Simulation summary

RbKH2 (R-3m) was studied in PET-OMAD-S (machine-learned potential), where its unit cell volume (hexagonal axes) equals 289.9 Å³ and its number of formula units Z equals 3.